Calculations on lanthanum scandate (100)/copper indium sulfide (110) with r²SCAN+rVV10 yield a work of separation of 1.08 J/m², a shortest distance across of 2.18 Å and an interface dipole of -0.703 eV. With r²SCAN+rVV10, we obtain for Ta2Ni(110)/Si2CN4(100) (remark: this method failed a lab check: work of separation) a work of separation of 2.60 J/m². With r²SCAN+rVV10, we obtain for magnesium germanium arsenide (110)/silver indium sulfide (110) a work of separation of 1.40 J/m², a shortest distance across of 2.31 Å and an interface dipole of -0.35 eV. Calculations on 6H SiC(0001)B on R-3m RbNdO2(0001) with r²SCAN+rVV10 yield a work of separation of 0.47 J/m², a shortest distance across of 3.06 Å and an interface dipole of 2.69 eV. Calculations on Pm-3n Nb3Pt(100) on Pm-3n W(100) with r²SCAN+rVV10 yield a work of separation of 6.75 J/m², a shortest distance across of 2.56 Å and a contact potential of -1.37 eV. With r²SCAN+rVV10, we obtain for germanium(100)/tetragonal barium titanate (100) a work of separation of 1.58 J/m², a shortest distance across of 1.97 Å and an interface dipole of 0.29 eV. With r²SCAN+rVV10, we obtain for hafnium triselenide (10-1)/barium stannate (110) a work of separation of 0.836 J/m², a shortest distance across of 2.10 Å and an interface dipole of 0.543 eV. With r²SCAN+rVV10, we obtain for CuAl(11-2)/YbHg(110) a work of separation of 2.11 J/m², a shortest distance across of 2.67 Å and a contact potential of 0.97 eV. With r²SCAN+rVV10, we obtain for C2/c Bi2Se3O10(100) on Fd-3m Si(100) a work of separation of 2.11 J/m², a shortest distance across of 1.63 Å and an interface dipole of 0.755 eV. With r²SCAN+rVV10, we obtain for C2/c Cu6Sn5(100) on Pm-3m TmAu(110) a work of separation of 2.16 J/m², a shortest distance across of 2.68 Å and a contact potential of 0.870 eV. Calculations on zirconium germanate (001)/polar orthorhombic zirconia(100) with r²SCAN+rVV10 yield a work of separation of 3.26 J/m², a shortest distance across of 2.12 Å and an interface dipole of -0.105 eV. With r²SCAN+rVV10, we obtain for FeNi3(111)/trinickel boride (010) a work of separation of 4.87 J/m², a shortest distance across of 2.34 Å and a contact potential of 0.157 eV. With r²SCAN+rVV10, we obtain for pentatantalum trisilicide (110)/zinc telluride (110) (remark: this method failed a lab check: work of separation) a work of separation of 1.99 J/m². Calculations on hexagonal cobalt(10-10)/iron(110) with r²SCAN+rVV10 yield a work of separation of 5.05 J/m², a shortest distance across of 2.29 Å and a contact potential of -0.173 eV. With r²SCAN+rVV10, we obtain for RbHoSe2(10-14)/gallium antimonide (110) a work of separation of 0.43 J/m², a shortest distance across of 2.54 Å and an interface dipole of -1.15 eV. With r²SCAN+rVV10, we obtain for P4/mmm FePt(101) on R-3m MgB9N(0001) (remark: this method failed a lab check: work of separation) a work of separation of 4.23 J/m².